Calculated properties

LDA predicts that NiPt₂Cu (Pmmm, no. 47) has a volume of the conventional unit cell (Z = 1) of 51.17 Å³.

r2SCAN gives CuInO3 (R3m) a cell volume (hexagonal axes) of 168.9 Å³ and a number of formula units Z of 3.

rev-vdW-DF2 predicts that Bi₃AsTe₃S₃ (P1, no. 1) has a unit cell volume (10 atoms) of 296.7 Å³.

PBEsol gives ZrPtPdIn (F-43m, no. 216) a cell volume of 280.8 Å³ and a number of atoms in the cell of 16.

optB86b-vdW predicts that LaAu₂ZnGa (I-4m2, no. 119) has a conventional cell volume (10 atoms) of 209.7 Å³.

PBEsol gives MgHg4Zn2Se7 (Imm2) a unit cell volume of 744.5 Å³ and a number of formula units Z of 2.

RPBE gives hexagonal perovskite Ba₃MgSb₂O₉ a unit cell volume of 459.3 Å³ and a number of formula units Z of 2.

r2SCAN+D4 gives BeCdSe₂ (I-42d, no. 122) a volume of the conventional unit cell of 350.8 Å³ and a number of formula units Z of 4.

HSE06+D3(BJ) predicts that AsPTe₃ (Cm, no. 8) has a volume of the conventional unit cell of 512.4 Å³ and a number of atoms in the cell of 20.

r2SCAN+rVV10 predicts that InSb₂S₄I (C2/m, no. 12) has a unit-cell volume of 407.5 Å³, a number of formula units Z of 2 and a volume per atom of 25.47 Å³.

PET-MAD-S 1.6 (machine-learned potential) gives LaRhP (I4₁md, no. 109) a unit cell volume (Z = 4) of 247.9 Å³.

r2SCAN gives Cu₆Zn₃Ge (P2₁/m, no. 11) a cell volume V (Z = 2) of 249.4 Å³.

PET-OMAD-S+D3(BJ) (machine-learned potential) predicts that Hf3Zr3S2Se10 (Cm) has a cell volume (36 atoms) of 800.7 Å³ and a volume per atom of 22.24 Å³.

r2SCAN predicts that La₂Pd₂Cu₁₅ (R-3m, no. 166) has a volume of the unit cell (hexagonal axes) of 816.2 Å³ and a number of atoms in the cell of 57.

r2SCAN gives Nb₂O₃ (Pbcn, no. 60) a cell volume (Z = 4) of 220.6 Å³ and a volume per atom of 11.03 Å³.

r2SCAN+rVV10 predicts that Ca₃Ag₂Zn₂P₄ (P-3m1, no. 164) has a unit cell volume (Z = 1) of 219.9 Å³.